With r²SCAN+rVV10, we obtain for the zinc-blende zinc telluride (110)/chalcopyrite copper indium telluride (110) heterointerface a ΔE_v (ZnTe relative to CuInTe2) of -0.52 eV.

Calculations on P4/nmm SrHCl(001) on F-43m SiC(110) with r²SCAN+rVV10 with HSE06 band edges yield a ΔE_v (SrHCl relative to SiC) of -1.11 eV and a ΔE_c (SrHCl relative to SiC) of 1.71 eV.

With r²SCAN+rVV10 with HSE06 band edges, we obtain for Fd-3m La2Zr2O7(110) on P213 FeSi(110) a ΔE_v (La2Zr2O7 relative to FeSi) of -2.80 eV and a ΔE_c (La2Zr2O7 relative to FeSi) of 1.29 eV.

With DFT-HSE06, we obtain for the cubic cadmium sulfide (110)/tetragonal cadmium tin phosphide (110) heterointerface (remark: not checked against measurements) a ΔE_v (CdS relative to CdSnP2) of -0.99 eV and a ΔE_c (CdS relative to CdSnP2) of -0.09 eV.

With r²SCAN+rVV10 with HSE06 band edges, we obtain for the tetragonal HgCdTe2(001) [zincblende (100)]/cubic indium antimonide (100) heterointerface (remark: not checked against measurements) a ΔE_v (HgCdTe2 relative to InSb) of -0.20 eV and a ΔE_c (HgCdTe2 relative to InSb) of 0.14 eV.

With r²SCAN+rVV10 with HSE06 band edges, we obtain for the fluorite calcium fluoride (111)/rhombohedral scandium chloride (0001) heterointerface a ΔE_v (CaF2 relative to ScCl3) of -0.98 eV and a ΔE_c (CaF2 relative to ScCl3) of 3.37 eV.

Calculations on the monoclinic HZO(001) [ferroelectric hafnia (100)]/orthorhombic dicalcium silicide (001) heterointerface with r²SCAN+rVV10 with HSE06 band edges yield a ΔE_v (HfZrO4 relative to Ca2Si) of -4.80 eV and a ΔE_c (HfZrO4 relative to Ca2Si) of 0.239 eV.

With r²SCAN+rVV10 with HSE06 band edges, we obtain for the double perovskite tricalcium tungstate (010)/trigonal silicon nitride (10-10) heterointerface a ΔE_v (Ca3WO6 relative to Si3N4) of -2.21 eV and a ΔE_c (Ca3WO6 relative to Si3N4) of -3.73 eV.

With r²SCAN+rVV10 with HSE06 band edges, we obtain for the rhombohedral AgScO2(0001)/cubic zinc selenide (110) heterointerface a ΔE_v (AgScO2 relative to ZnSe) of -0.84 eV and a ΔE_c (AgScO2 relative to ZnSe) of 0.34 eV.

Calculations on Fm-3m LiCl(100) on F-43m InP(100) with r²SCAN+rVV10 with HSE06 band edges yield a ΔE_v (LiCl relative to InP) of -2.97 eV and a ΔE_c (LiCl relative to InP) of 3.54 eV.

With r²SCAN+rVV10 with HSE06 band edges, we obtain for the cubic strontium oxide (100)/cubic copper(I) iodide (100) heterointerface a ΔE_v (SrO relative to CuI) of -1.98 eV and a ΔE_c (SrO relative to CuI) of 0.238 eV.

With r²SCAN+rVV10 with HSE06 band edges, we obtain for the cubic germanium telluride (110)/monoclinic hafnium trisulfide (001) heterointerface a ΔE_v (GeTe relative to HfS3) of 1.92 eV and a ΔE_c (GeTe relative to HfS3) of 0.261 eV.